Computed values

| compound | symmetry | theory | remark | result |
|---|---|---|---|---|
| Sr₂Zn₃Ge | R-3m, no. 166 | SevenNet-l3i5 (machine-learned potential) | doubtful: it relaxed to a cell whose proportions differ from the given one's by over 8% | cell volume V (hexagonal axes, 18 atoms) 416.1 Å³ |
| Nb₄Al₃ | P6/mmm, no. 191 | TM | - | volume of the unit cell 115.9 Å³; number of formula units Z 1 |
| Sc₃IrC₄ | Immm, no. 71 | DFT-r2SCAN | - | volume of the conventional unit cell (Z = 2) 186.1 Å³ |
| tungsten tetraboride (WB₄) | P6₃/mmc, no. 194 | vdW-DF3-opt2 | - | volume of the conventional unit cell 82.60 Å³; number of formula units Z 2; volume per atom 8.260 Å³ |
| Na₃BiS₄ | I-42m, no. 121 | DFT-r2SCAN | - | unit-cell volume 474.8 Å³; number of atoms in the cell 16; volume per atom 29.68 Å³ |
| Heusler TiCo₂Al | - | EAM (force field) | - | volume of the conventional unit cell (Z = 4) 221.0 Å³; volume per atom 13.81 Å³ |
| Ge₂Bi₂Se₂Te₃ | Cm, no. 8 | PET-MAD-S 1.6 (machine-learned potential) | - | conventional cell volume (Z = 2) 562.1 Å³ |
| GaAl₃N₄ | I-42m, no. 121 | DFT-r2SCAN | - | conventional cell volume 170.6 Å³; number of formula units Z 2 |
| KNa₅O₃ | R-3m, no. 166 | r2SCAN+rVV10 | - | unit cell volume (hexagonal axes) 830.5 Å³; number of atoms in the cell 54; volume per atom 15.38 Å³ |
| TaWTiRu | F-43m, no. 216 | AM05 | - | volume of the unit cell (16 atoms) 244.4 Å³ |
| SiTeO₄ | Cmmm, no. 65 | DFT-PBE | - | conventional cell volume (12 atoms) 134.9 Å³ |
| Co₂TeO₆ | P312, no. 149 | r2SCAN+U | - | conventional cell volume (Z = 1) 94.14 Å³ |
| TiTaAlN | P-6m2, no. 187 | DFT-HSE06 | - | volume of the unit cell 106.7 Å³; number of formula units Z 2 |
| ordered CdTe₀.₇₅Se₀.₂₅ | P-43m, no. 215 | PET-MAD-S 1.6+D3(BJ) (machine-learned potential) | - | cell volume V (8 atoms) 263.8 Å³ |
| CdGaAsS | R3m, no. 160 | PET-MAD-S 1.6 (machine-learned potential) | - | unit cell volume (hexagonal axes, Z = 3) 288.1 Å³ |
| HgZn₃O₄ | Pmn2₁, no. 31 | DFT-r2SCAN | - | unit cell volume 208.8 Å³; number of formula units Z 2 |
| WTiSTe3 | P-3m1 | rev-vdW-DF2 | - | volume of the unit cell 292.2 Å³; number of atoms in the cell 12; volume per atom 24.35 Å³ |
| IrPTe | P2₁3, no. 198 | DFT-PBE | - | unit cell volume (12 atoms) 226.0 Å³ |
| Sc₃Hf₂ | C2/c, no. 15 | DFT-r2SCAN | - | cell volume 468.8 Å³; number of atoms in the cell 20 |
| ZrSiCSn | Pmn2₁, no. 31 | DFT-PBEsol | - | volume of the conventional unit cell (8 atoms) 133.4 Å³; volume per atom 16.67 Å³ |
| SrRuPt | Imma, no. 74 | DFT-PBEsol | - | conventional cell volume (12 atoms) 227.1 Å³ |
| rock-salt InAs | Fm-3m | DFT-PBEsol | - | volume of the conventional unit cell 180.7 Å³; number of atoms in the cell 8; volume per atom 22.59 Å³ |
| Mn2Ir3Zn | P4/mmm | MACE-MPA-0 (machine-learned potential) | not the ground state | conventional cell volume 82.78 Å³; number of formula units Z 1 |
| LaAu₂Al₃ | P6/mmm, no. 191 | DFT-r2SCAN | - | cell volume V 118.0 Å³; number of atoms in the cell 6; volume per atom 19.67 Å³ |
| CuInW₂S₈ | C2/c, no. 15 | DFT-PBEsol | - | conventional cell volume 1031 Å³; number of formula units Z 4 |
| Sc₂AgZn | Cmcm, no. 63 | PET-OMat-S (machine-learned potential) | - | conventional cell volume (Z = 4) 313.5 Å³ |
| SiPN3 | Amm2 | PET-OMat-S (machine-learned potential) | - | unit-cell volume (Z = 2) 110.3 Å³ |
| SrCuBiTe | P4/nmm, no. 129 | DFT-PBE | - | unit cell volume (8 atoms) 225.7 Å³ |
| Ag3O2 | R-3m | DFT-PBEsol | - | volume of the unit cell (hexagonal axes, Z = 3) 239.0 Å³; volume per atom 15.94 Å³ |
| InBAs₂ | R3m, no. 160 | PET-OMat-S (machine-learned potential) | - | conventional cell volume (hexagonal axes, Z = 3) 254.6 Å³; volume per atom 21.22 Å³ |
| Sr2OTe | P4/nmm | GAM | - | cell volume V (8 atoms) 230.8 Å³ |
| KTiF₄ | P4/mmm, no. 123 | r2SCAN+U | - | unit-cell volume 100.9 Å³; number of atoms in the cell 6 |